First-principles data

Formula; Symmetry; Functional; E_ads(NH3) on a metal or metalloid ion [eV]
(1 1 1)-oriented Mo2ZnO4 surface; #227; r2SCAN+U; -1.72